First-principles data

formula; symmetry; theory; result
Ta2Nb3Ni; R-3m; r2SCAN; "volume of the unit cell (hexagonal axes, Z = 3) 308.1 Å³; volume per atom 17.12 Å³"
Hg8Cd3RhTe8S4; Cm; r²SCAN+rVV10; volume of the unit cell (48 atoms) 1437 Å³
Y4InSnC2; P-6m2; PET-OMAD-S (machine-learned potential); "volume of the unit cell 175.6 Å³; number of formula units Z 1"
Ba3HfMn2O9; P-3m1; r2SCAN; "volume of the unit cell (15 atoms) 189.3 Å³; volume per atom 12.62 Å³"
KClF6; R-3; PBEsol; "volume of the unit cell (hexagonal axes) 345.0 Å³; number of atoms in the cell 24"
TaMoNi14; P4/mmm; r2SCAN; "volume of the unit cell 178.4 Å³; number of atoms in the cell 16"
B1 InN; -; LDA; "volume of the unit cell 97.26 Å³; number of formula units Z 4"
ZrS2; P21/m; PBEsol; volume of the unit cell (Z = 2) 117.8 Å³